{"formula": "LaZnGa2Al4", "sg": "P4/mmm", "xc": "PET-MAD-S 1.6 (machine-learned potential)", "volume of the unit cell (8 atoms) [Å³]": 151.7, "volume per atom [Å³]": 18.96}
{"formula": "Ca2Ru(CN)4", "sg": "P-1", "xc": "r2SCAN", "volume of the conventional unit cell (11 atoms) [Å³]": 180.1}